First-principles data

compound	space group	method	result
WSSe	No. 160	PBE+D3(BJ)	conventional cell volume (hexagonal axes, Z = 3) 166.2 Å³; volume per atom 18.46 Å³
CoNi₃Si₈	No. 221	DFT (PBE)	conventional cell volume (Z = 1) 158.1 Å³
Pd8B	Fm-3m	DFT (r2SCAN)	unit-cell volume 513.7 Å³; number of formula units Z 4
ZrTiGe₂Te₂	No. 99	DFT-LDA	conventional cell volume 117.6 Å³; number of formula units Z 1
ordered CdS₀.₂₅Se₀.₇₅	No. 25	Stillinger-Weber (force field)	unit cell volume (8 atoms) 215.6 Å³
ordered AcGa₀.₅Al₀.₅O₃	No. 11	DFT (r2SCAN)	unit cell volume 278.2 Å³; number of atoms in the cell 20; volume per atom 13.91 Å³
As4O7	P-1	DFT (PBEsol)	cell volume (22 atoms) 285.8 Å³
rutile zinc fluoride	No. 136	AM05	cell volume V (Z = 2) 70.43 Å³
LaAg₂In₂	No. 139	TM	volume of the conventional unit cell 240.7 Å³; number of formula units Z 2
AuSbTe	No. 15	DFT (r2SCAN)	unit cell volume 682.1 Å³; number of atoms in the cell 24
barium yttrium oxide	No. 227	DFT (r2SCAN)	volume of the conventional unit cell 986.9 Å³; number of formula units Z 8; volume per atom 17.62 Å³
Nb4CN3	Cm	DFT-LDA	conventional cell volume (32 atoms) 339.3 Å³; volume per atom 10.60 Å³
LaTiIr₂Ga	No. 119	DFT (r2SCAN)	conventional cell volume (10 atoms) 193.1 Å³; volume per atom 19.31 Å³
Ca₂TiSnO₆	No. 123	AM05	unit cell volume (10 atoms) 123.6 Å³
NaPt2Te3	R-3m	DFT (r2SCAN)	unit-cell volume (hexagonal axes) 1016 Å³; number of formula units Z 6; volume per atom 28.22 Å³
Ga₂GeO₅	No. 15	DFT (r2SCAN)	unit cell volume 716.2 Å³; number of formula units Z 8
K₂TlAsS₃	No. 198	r2SCAN+rVV10	unit cell volume (Z = 4) 781.8 Å³
NaIn₂Cl₃	No. 71	hybrid DFT (HSE06)	unit cell volume (Z = 2) 356.8 Å³
sodium ferrite	No. 33	revPBE+D3	volume of the unit cell 217.4 Å³; number of atoms in the cell 16
NbWCo3	Cc	DFT (r2SCAN)	cell volume V 255.2 Å³; number of atoms in the cell 20; volume per atom 12.76 Å³
CuPdAu₇	No. 163	DFT (PBEsol)	cell volume V 295.9 Å³; number of atoms in the cell 18; volume per atom 16.44 Å³
In2GaAl3P6	Cm	PET-OMat-S (machine-learned potential)	unit cell volume (24 atoms) 541.6 Å³; volume per atom 22.57 Å³
C₇H₉NO₂Se	No. 1	PET-OMAD-S+D3(BJ) (machine-learned potential)	conventional cell volume 378.5 Å³; number of formula units Z 2
Nb₂WVS₈	No. 25	r2SCAN+D3(BJ)	volume of the conventional unit cell 224.3 Å³; number of atoms in the cell 12; volume per atom 18.69 Å³